Q: What does r2SCAN+U give for RuTiO4 [P21/c]?
A: The maximum local magnetic moment is 0.98 μB, the Js is 0.00 T and the min(E_non-FM) − EFM is -166 meV per magnetic atom.

Task: estimate the DFT-HSE06 result for TlNa2SbI6 [R3].
Answer: calculated largest energy gap near the Fermi level 2.439 eV and calculated gap between the highest occupied and lowest unoccupied levels 2.439 eV